{"formula": "WNb₂Si₆", "sg": "No. 21", "xc": "PBEsol+DMFT", "electronic heat capacity coefficient γ [mJ/(mol K²)]": 6.795}
{"formula": "Nb₃TiS₄Se₄", "sg": "No. 156", "case": "at 3 GPa", "xc": "PBEsol+DMFT", "electronic heat capacity coefficient γ [mJ/(mol K²)]": 25.06}
{"formula": "Ti₂HfTe₆", "sg": "No. 162", "xc": "PBEsol+DMFT", "electronic heat capacity coefficient γ [mJ/(mol K²)]": 10.197}
{"formula": "Al₄Pt₂Ru", "sg": "No. 166", "xc": "PBEsol+DMFT", "electronic heat capacity coefficient γ [mJ/(mol K²)]": 4.571}